{"formula": "CdIn2SnP4", "sg": "I-4", "xc": "an optimally tuned hybrid (PBE-based)", "tuned amount of Fock exchange in the short range [%]": 22.2, "spread of the Wannier function used for tuning [Å²]": 3.42}